| compound | space group | system | functional | remark | result |
|---|---|---|---|---|---|
| YPd<sub>2</sub>In<sub>5</sub> | Immm, no. 71 | - | r2SCAN | - | stiffness matrix element C<sub>44</sub> 25.8 GPa; stiffness matrix element C<sub>55</sub> 21.9 GPa; stiffness matrix element C<sub>66</sub> 29.2 GPa |
| ZrMoSiGe | Pmm2, no. 25 | keeping the TiMoSiGe lattice | PBEsol | - | electronic density of states near the Fermi level (within about 0.2 eV) 0.525 states/eV per atom |
| TlAgS | Pnma, no. 62 | p-type conduction | HSE06+SOC | - | S at carrier concentration 1e+18 cm⁻³ and T = 600 K 584 μV/K; S at carrier concentration 1e+19 cm⁻³ and T = 600 K 387 μV/K; S at carrier concentration 1e+20 cm⁻³ and T = 600 K 201 μV/K; S at carrier concentration 1e+21 cm⁻³ and T = 600 K 85 μV/K |
| YCr<sub>2</sub>Si<sub>2</sub> | I4/mmm, no. 139 | j: 0.5, double counting: fixed, bands: pbesol, kelvin: 600 | PBEsol+DMFT at 600 K with J = 0.5 eV and a fixed double counting, paramagnetic | - | DMFT gap in the paramagnetic phase 0.0 eV; correlation-induced mass enhancement calculated with DMFT 1.87; DMFT-calculated electronic heat capacity coefficient per f.u. 40.1 mJ/(mol K²); largest long-time local moment (z component, paramagnetic DMFT) 0.94 μB; largest instantaneous local magnetic moment along one axis from DMFT 2.11 μB |
| Tl<sub>2</sub>ZnMnF<sub>6</sub> | Fm-3m, no. 225 | - | r2SCAN+U | - | AFM–PM transition temperature T<sub>N</sub> 2.1 K; mean-field transition temperature T<sub>MF</sub> 5.4 K; paramagnetic Curie–Weiss temperature -15 K; magnon bandwidth 1.1 meV; maximum magnon velocity 0.68 km s⁻¹; smallest spin wave velocity 0.13 km s⁻¹ |
| InVF<sub>3</sub> | Pm-3m, no. 221 | - | r2SCAN+U | - | net magnetic moment μ 0.0 Bohr magnetons per atom |
| hexagonal WS<sub>2</sub>(0001) grown on SiC(111)B [F-43m] | - | - | r2SCAN+rVV10 | - | work of separation (WoS) 0.63 J/m^2; closest atomic contact across the interface 2.30 Å; interface dipole barrier -0.43 eV |
| ordered SnSe<sub>0.5</sub>S<sub>0.5</sub> | Pmn2<sub>1</sub>, no. 31 | - | r2SCAN and r2SCAN+rVV10 | signs depend on the cell's orientation | ionic Pockels tensor component r<sub>33</sub>^ion -3.93 pm/V; ionic Pockels tensor component r<sub>51</sub>^ion -2.83 pm/V; ionic Pockels tensor component r<sub>13</sub>^ion -2.60 pm/V; ionic Pockels tensor component r<sub>23</sub>^ion 0.68 pm/V; ionic Pockels tensor component r<sub>42</sub>^ion -0.85 pm/V |
| Li<sub>7</sub>Nb<sub>8</sub>O<sub>24</sub> | P1, no. 1 | - | r2SCAN | - | stiffness matrix element C<sub>44</sub> 63.8 GPa; stiffness matrix element C<sub>55</sub> 68.9 GPa; stiffness matrix element C<sub>66</sub> 72.2 GPa; stiffness matrix element C<sub>14</sub> 4.6 GPa; stiffness matrix element C<sub>15</sub> -3.6 GPa; stiffness matrix element C<sub>16</sub> -7.5 GPa |
| Ti<sub>4</sub>PtN<sub>2</sub> | Cmcm, no. 63 | - | r2SCAN | - | mean Bader charge on titanium atoms 1.49 e; mean Bader charge on platinum atoms -2.17 e; mean Bader charge on nitrogen atoms -1.89 e |
| InAsS<sub>3</sub> | Cmc2<sub>1</sub>, no. 36 | In vacancy | HSE06 | - | charge-state transition level (3+/2+) referenced to the VBM 0.15 eV; charge-state transition level (3+/2+) under the CBM 1.35 eV; charge-state transition level (2+/+) referenced to the VBM 0.52 eV; charge-state transition level (2+/+) under the CBM 0.97 eV; charge-state transition level (+/3-) referenced to the VBM 0.60 eV; charge-state transition level (+/3-) under the CBM 0.89 eV |
| ZrMo<sub>2</sub>AlN<sub>4</sub> | P3m1, no. 156 | - | r2SCAN+SOC | - | electronic density of states near the Fermi level (within about 0.2 eV) 0.402 states/eV per atom |
| CH<sub>4</sub>LiO<sub>3</sub>P | P2<sub>1</sub>/c, no. 14 | - | r2SCAN+rVV10 shifted to the HSE06 gap | - | long-wavelength refractive index 1.52; ε<sub>∞</sub> 2.32; n at 589 nm 1.53; long-wavelength birefringence 0.034; optical anisotropy Δn (589 nm) 0.034; Abbe's number 77 |
| half-Heusler MgPtSb | - | - | LDA | - | electronic density of states near the Fermi level (within about 0.2 eV) 0.410 states/eV per atom; mean Fermi velocity ⟨v<sub>F</sub>⟩ 8.104 10⁵ m/s |
| CeThO<sub>4</sub> | I4<sub>1</sub>/amd, no. 141 | - | r2SCAN+rVV10 | - | incompressibility 199 GPa |
| barium zinc germanate | P6<sub>3</sub>, no. 173 | - | r2SCAN | - | electron effective mass in the ab plane 0.39 mₑ; effective electron mass in the c direction 0.43 mₑ |
| film of cubic CoGa(110) on tetragonal LaCuOSe(100) | - | - | r2SCAN+rVV10 with HSE06 band edges | this method failed a lab check: a barrier's change between two metals on one substrate | n-type Schottky barrier height 1.22 eV; p-type Schottky barrier height 1.41 eV |
| SnZn<sub>4</sub>S<sub>3</sub>Se<sub>2</sub> | Imm2, no. 44 | - | PET-OMat-S (machine-learned potential) | without LO-TO splitting | ω<sub>max</sub>(Γ) 296 cm^-1 |
| NbCo<sub>9</sub>Al<sub>2</sub> | P4/mmm, no. 123 | - | r2SCAN+SOC | - | aluminum orbital moment m<sub>orb</sub> for S ∥ c -0.002 μB; Al orbital moment for magnetization along the a axis -0.002 μB |
| ZnIn<sub>8</sub>Bi<sub>2</sub> | Immm, no. 71 | - | r2SCAN | - | stiffness matrix element C<sub>44</sub> 7.4 GPa; stiffness matrix element C<sub>55</sub> 11.5 GPa; stiffness matrix element C<sub>66</sub> 7.0 GPa |
| Fe<sub>5</sub>Ag<sub>2</sub>Pt<sub>2</sub>Ni | Pmm2, no. 25 | - | PBEsol | - | calculated density 11.84 g cm⁻³; ⟨d<sub>NN</sub>⟩ 2.532 Å; a 2.659 Å; b 3.750 Å; unit-cell edge length c 13.28 Å; mean separation ⟨d⟩ between platinum and its 12 closest neighbors 2.644 Å |
| La<sub>2</sub>MgSn<sub>2</sub> | P4/mbm, no. 127 | - | r2SCAN | - | unscreened intraband plasma energy 2.23 eV; minimum Drude plasma frequency over polarization directions 2.10 eV; position of the lowest plasmon resonance 12.43 eV; solar energy absorption of an opaque layer 51 %; luminous transmittance T<sub>lum</sub> for a 10 nm thin film 24 %; width of the hyperbolic frequency range 0.00 eV |
| cobalt digermanide | Fm-3m, no. 225 | - | LDA | - | cell volume per atom 14 Å³/atom |
| amorphous Al68Zr19Si13 oxide | - | - | r2SCAN with HSE06's shift | a learned potential made the glass | theoretical Tauc optical gap 5.64 eV; refractive index n at λ = 633 nm 1.749 |